Task: estimate the M08-HX result for Mg3Cd3S4Se2 in P3m1 (-1.5% biaxial strain in the (0001) plane).
Answer: calculated band gap 4.5 eV

Task: estimate the r2SCAN+rVV10 result for Sr3LaP3 in P213.
Answer: mean Bader basin volume (Sr) 19.6 Å³, mean Bader basin volume (La) 23.9 Å³ and mean Bader basin volume (P) 36.9 Å³

Task: estimate the r2SCAN+rVV10 result for tetragonal Hg2GeSe4 in I-4, tetragonal.
Answer: density 7.10 g/cm³, energy above competing phases -13 meV/atom and cohesive energy 2.62 eV/atom
Measurements on Hg2GeSe4 (I-4) find a density of 7.231 g/cm³ (low-temperature tetragonal, calculated from lattice parameters, X-ray).

Q: What does r2SCAN give for BaPd2SnAs in I4/mmm?
A: The states at the Fermi level is 0.36 per eV per atom.

Q: What does r2SCAN give for SrCa2Pt7B2 in R-3m?
A: The field gradient Vzz (Sr) is 9.77 ×10²¹ V/m², the field gradient's asymmetry (Sr) is 0.00, the quadrupole coupling size (Sr) is 72.0 MHz, the highest NQR line (Sr) is 12.0 MHz, the field gradient Vzz (Ca) is -0.10 ×10²¹ V/m² and the field gradient's asymmetry (Ca) is 0.00.

Q: What does revTPSS give for gallium monophosphide?
A: The TO phonon at Γ is 348 cm⁻¹.
As measured, it has a zone-centre TO phonon of 11 THz (given as lowest phonon mode).

Task: estimate the r2SCAN+U result for rhombohedral NiInO3 in R3c, rhombohedral.
Answer: magnetic moment 0.2 μB/atom

Q: What does r2SCAN+rVV10 give for MgWO4 in C2/c?
A: The mean on site force constant (Mg) is 153 N/m, the mean on site force constant (W) is 891 N/m and the mean on site force constant (O) is 284 N/m.